DFT results

Te48Sb23Ag15Ge14 glass; r2SCAN with HSE06's shift (remark: a learned potential made the glass; this method failed a lab check: Tauc gap, between like materials); calculated Tauc gap: 0.443 eV
TiO2-Al2O3-HfO2-SrO glass (29.2 mol% HfO2, 18.7 mol% SrO and 17 mol% Al2O3, balance TiO2); r2SCAN with HSE06's shift (remark: a learned potential made the glass); calculated Tauc gap: 4.514 eV; refractive index at 633 nm: 1.958
Al2O3-Y2O3-HfO2 glass (37.4 mol% HfO2 and 19.5 mol% Y2O3, balance Al2O3); r2SCAN with HSE06's shift (remark: a learned potential made the glass); calculated Tauc gap: 5.774 eV; refractive index at 633 nm: 1.856
amorphous Zr61Al39 oxynitride with 44% N; r2SCAN with HSE06's shift (remark: a learned potential made the glass); calculated Tauc gap: 3.485 eV; refractive index at 633 nm: 2.336
Al2O3-doped SiO2 glass (22.7 mol% Al2O3); r2SCAN with HSE06's shift (remark: a learned potential made the glass); calculated Tauc gap: 6.474 eV; refractive index at 633 nm: 1.513
Ta2O5-Nb2O5-HfO2-Al2O3 glass (30.5 mol% HfO2, 26.3 mol% Nb2O5 and 5.1 mol% Al2O3, balance Ta2O5); r2SCAN with HSE06's shift (remark: a learned potential made the glass); calculated Tauc gap: 4.370 eV; refractive index at 633 nm: 2.111
Sb47Te29S24 glass; r2SCAN with HSE06's shift (remark: a learned potential made the glass; this method failed a lab check: Tauc gap, between like materials); calculated Tauc gap: 0.700 eV
Ta2O5-doped ZrO2 glass (20.5 mol% Ta2O5); r2SCAN with HSE06's shift (remark: a learned potential made the glass); calculated Tauc gap: 4.805 eV; refractive index at 633 nm: 2.190
Ta2O5-HfO2 glass (42.9 mol% Ta2O5, balance HfO2); r2SCAN with HSE06's shift (remark: a learned potential made the glass); calculated Tauc gap: 4.648 eV; refractive index at 633 nm: 2.117
Zr0.52Al0.24Si0.19Hf0.05O1.02N0.57 glass; r2SCAN with HSE06's shift (remark: a learned potential made the glass); calculated Tauc gap: 3.608 eV; refractive index at 633 nm: 2.233
Si0.83Zr0.17O0.35N1.1 glass; r2SCAN with HSE06's shift (remark: a learned potential made the glass); calculated Tauc gap: 3.788 eV; refractive index at 633 nm: 2.062
HfO2-TeO2 glass (35 mol% HfO2, balance TeO2); r2SCAN with HSE06's shift (remark: a learned potential made the glass); calculated Tauc gap: 3.621 eV; refractive index at 633 nm: 2.110